Calculated properties

Task: estimate the HSE06 with spin–orbit coupling result for conduction-band electrons in CaN6 (Fddd).
Answer: maximum power factor per unit relaxation time (PF/τ) at 300 K 6.4 ×10¹⁰ W/(m K² s), maximum power factor per unit relaxation time (PF/τ) at 600 K 18 ×10¹⁰ W/(m K² s) and maximum power factor per unit relaxation time (PF/τ) at 900 K 28 ×10¹⁰ W/(m K² s)

Q: What does r²SCAN with spin–orbit coupling give for hole-type charge carriers in Nb3Ba2CsO10 (P4/mmm)?
A: The maximum power factor per unit relaxation time (PF/τ) at 300 K is 8.7 ×10¹⁰ W/(m K² s), the maximum power factor per unit relaxation time (PF/τ) at 600 K is 25 ×10¹⁰ W/(m K² s) and the maximum power factor per unit relaxation time (PF/τ) at 900 K is 37 ×10¹⁰ W/(m K² s).